Calculated properties

VO2 (space group C2/m) by r2SCAN+U => average QTAIM charge of V 2.21 e, average QTAIM charge of O -1.11 e
NiSrN3 (space group C2/m) by r²SCAN => electronic dielectric constant 6.85, ionic part of the relative permittivity 4.04, refractive index 2.62, birefringence Δn 1.169, below-gap reflectance 0.200, clamped-ion polarisability 13.4 Å³ per formula unit
AmAg3S3 (space group R-3) by r²SCAN => band center ε_3p − EF of occupied S states -3.28 eV
Cr(110) on TaC(110) (rock salt structure) by r2SCAN+rVV10 => ideal work of separation (W_sep) 4.60 J/m², work of adhesion Wad (at most 2γ_metal) 4.60 J/m², angle of contact 62.1 °, equilibrium interface separation deq 1.80 Å
ScSe2 (space group C2/m), Sb at the Se position (SbSe), 4i site, fractional coordinates 0.46, 0, 0.79, growth regime where this defect forms most readily by r2SCAN with HSE06 band edges (remark: further charges may be stable) => midgap formation energy 2.37 eV
cubic Nb3Al2C(110) grown on bcc Na(110) by r2SCAN+rVV10 => separation work 1.22 J/m², shortest nearest-neighbor distance across the interface 2.81 Å, V_CPD 1.21 eV
Li2PbGeTe4 (space group Cm) by r2SCAN+rVV10 => EFG Vzz (Ge) 1.08 ×10²¹ V/m², electric field gradient asymmetry η at the germanium nucleus 0.84, magnitude of e²qQ/h at the Ge site 5.12 MHz, frequency of the uppermost Ge NQR line 0.804 MHz
InIrZr (space group Pnma) by r²SCAN => average QTAIM charge of Zr 1.66 e, average QTAIM charge of Ir -1.91 e, average QTAIM charge of In 0.25 e